Computed values

AgBO₂(110) surface (I4̄2d, No. 122), 4.9 Å thick | revTPSS | surface EA 3.74 eV
Ge₂Si (P1̄, No. 2) | r2SCAN | theoretical E_g^dir 0.85 eV
CdEr (Pm3̄m, No. 221) | r2SCAN | F_vib(50 K) 14 meV/atom | F_vib(100 K) 5 meV/atom | F_vib(200 K) -28 meV/atom | F_vib(298 K) -74 meV/atom | F_vib(600 K) -258 meV/atom | F_vib(1000 K) -562 meV/atom
Al₃ReZr₃Si₂ (P6̄2m, No. 189) | rMS-RPBEl | ΔH_f -0.58 eV per atom
GaNi₂Er₂ (Immm, No. 71) | r2SCAN (remark: metallic, and in good metals electrons carry most of the heat) | bulk-to-shear modulus ratio 2.58 | P-wave velocity V_P 4.03 km s⁻¹ | transverse acoustic velocity 2.04 km s⁻¹ | Debye-averaged speed of sound 2.28 km s⁻¹ | Debye temperature 261 K | minimum lattice thermal conductivity 0.66 W/m·K
Al₂HfGe(101) surface (I4/mmm, No. 139), terminated by half a layer of Ge, with Al beneath | r2SCAN | E_vac − E_F 4.26 eV
Al0.5Ir0.5F3 (R-3c), random alloy | r2SCAN | ΔH_f -2.67 eV per atom
Co₂ZrSc (P4/mmm, No. 123) | r2SCAN | imaginary part of the dielectric constant due to interband transitions at 3 eV 19 | imaginary part of the dielectric constant due to interband transitions at 5 eV 10
Al₃Pd (P2₁/m, No. 11) | r2SCAN | modulus of rigidity (G) 40.6 GPa | E-modulus 109 GPa | Poisson's coefficient ν 0.34 | ρ 4.98 g/cm³ | bulk modulus B 104 GPa | A_U 4.0; vs observed: Al3Pd (phase not stated): density = 4.583 g/cm³ (X-ray)
La₃SrSb₂ (P4/nmm, No. 129) | r2SCAN+rVV10 (remark: the magnetic order is undecided) | net magnetization 0.25 μB per atom
Al₄PtRu₂Ni (R3̄m, No. 166) | r2SCAN | Ni 3d PDOS at E_F (states/eV/Ni atom) 0.58 | Ru 4d PDOS at E_F (states/eV/Ru atom) 0.67 | Pt 5d PDOS at E_F (states/eV/Pt atom) 0.25 | Al 3p PDOS at E_F (states/eV/Al atom) 0.15
AlClBr2 (P1) | PET-MAD-S 1.6+D3(BJ) (machine-learned potential) | softest optical mode frequency at q = 0 (negative if unstable) 78.22 cm-1
RbTlGa2F8 (I-4) | r2SCAN | ⟨V_Bader⟩(Rb) 25.2 Å3 | ⟨V_Bader⟩(Tl) 29.3 Å3 | ⟨V_Bader⟩(Ga) 8.3 Å3 | ⟨V_Bader⟩(F) 16.8 Å3
Al₂CrZr₃C₂ (P3m1, No. 156) | rSCAN (remark: doubtful: it includes the strain energy of another functional's geometry) | ΔH_f -0.56 eV per atom
Ga3Al3N4P2 (P-4m2), Se substituting for P, 1 in 8 | r2SCAN | theoretical ε(lowest unoccupied) − ε(highest occupied) 0.000 eV
Ag₂PdMg₄ (R3̄m, No. 166), Cd substituting for Ag, site fraction 1/8 | HSE06 | mean density of states in a window of roughly ±0.4 eV centred on E_F 0.282 states/eV per atom
MnCrV₆ (Amm2, No. 38) | r2SCAN | abs(C_Q) for Mn 4.84 MHz | highest pure quadrupole resonance frequency of manganese 1.43 MHz
Cu₂Ru₂La₃Ge₄ (Immm, No. 71) | r2SCAN | ΔH_f -0.73 eV per atom
Al₂CdC (P6₃/mmc, No. 194) | MACE-MPA-0 (machine-learned potential) | softest optical mode frequency at q = 0 (negative if unstable) 37.59 cm-1
Nd3MnAlS7 (P63) | r2SCAN and HSE06 | highest polar longitudinal optical phonon frequency 496 cm-1
GaRh₄Mg₂Si (P4/mmm, No. 123) | PBEsol | softest optical mode frequency at q = 0 (negative if unstable) 131.7 cm-1 | phonon-limited basal-plane resistivity at 300 K 4.029 μΩ·cm | phonon-limited electrical resistivity ρ_c at 300 K 4.185 μΩ·cm | electron-phonon coupling strength λ 0.067 | mean free path of electrons at 300 K 52.00 nm
AgCuSr₃ (C2/m, No. 12) | r2SCAN | real relative permittivity (n² − k²) at 633 nm -7.6 | ε_2 at 633 nm 7.7
EuCe₂Si₂S₈ (Cc, No. 9) | r2SCAN | net magnetization 0.69 μB per atom
Sr4BiAsO (I4mm) | r2SCAN+rVV10 | rms thermal displacement of O atoms parallel to c at 298 K 0.117 Å | root-mean-square displacement of oxygen perpendicular to the c axis at 298 K 0.085 Å
Ca₂Na₃Cl₇ (Cmc2₁, No. 36) | r2SCAN | net magnetization 0.00 μB per atom
Li4MnBr6F (F-43m) | r2SCAN+U+rVV10 | real relative permittivity (n² − k²) at 633 nm 2.3 | ε_2 at 633 nm 0.36
orthorhombic InLiS₂ | revPBE+D3 | ΔH_f -0.99 eV per atom
MgSc₂ (I4/mmm, No. 139) | r2SCAN | ⟨V_Bader⟩(Sc) 20.4 Å3 | ⟨V_Bader⟩(Mg) 27.7 Å3
beta-GeTe | r2SCAN + spin-orbit coupling (remark: The undoped crystal's own electrons and holes change the coefficient by 10 μV/K or more up to 10¹⁸ per cm³ at 300 K, up to 10¹⁹ at 600 K and up to 10²⁰ at 900 K, and the second set's often at heavier doping and lower temperature too. Those values hang on the gap, and on giving electrons and holes the same relaxation time. r2SCAN can close a real gap. HSE06 gives these bands a gap of 0.29 eV) | undoped Seebeck coefficient at 600 K in the density-of-states scattering model 63 μV/K | undoped Seebeck coefficient at 900 K in the density-of-states scattering model 46 μV/K
InScAg₂Se₄ (I4̄, No. 82) | r2SCAN+rVV10 | valence-band hole effective mass within the ab plane 3.6 m_0 | c-axis hole effective mass 2.6 m_0
C₁₂H₁₄ClN₅O₂S (P1̄, No. 2) | r2SCAN+rVV10 shifted to the HSE06 gap | E_onset (direct absorption, α = 1/μm) 4.56 eV | theoretical absorption onset relative to the band gap 0.10 eV | E_onset (direct absorption, α = 10/μm) 4.85 eV | linear absorption coefficient (direct transitions, 589 nm) 0.00 per μm | photovoltaic efficiency limit of a 0.5 μm film from direct optical transitions 0.0 %
KRb₂As₂ (C2/c, No. 15) | HSE06 | theoretical E_gap 0.33 eV